Computed values

r²SCAN+U gives tavorite-type Fe(SO₄)(OH) (C2/c) a net magnetization of 0.0 μB/atom.

optPBE-vdW gives the (100) surface of orthorhombic LuFeO3 (Pnma) (11.0 Å film) a net magnetization of 0.7 μB/atom.